Simulation summary

crystal & symmetry & functional & result \\
\hline
Fe3CoNi2 & Cmmm & r2SCAN & electric field gradient V$_{zz}$ at Co -0.15 ×10²¹ V/m²; Co quadrupolar asymmetry parameter η$_{Q}$ 0.96; size of the Co NMR quadrupolar coupling C$_{Q}$ 1.54 MHz; frequency of the uppermost Co NQR line 0.298 MHz \\
Ta2Nb3C4 & C2/m & r2SCAN & density of states at the Fermi energy 0.28 per eV per atom \\
Ni$_{3}$OF$_{5}$ & No. 38 & HSE06 & calculated E$_{gap}$ 2.6 eV \\
Ta6Mn5Co & Immm & r2SCAN & total DOS at the Fermi energy calculated with SOC 0.22 per eV per atom; cohesive energy with SOC 5.63 eV atom⁻¹ \\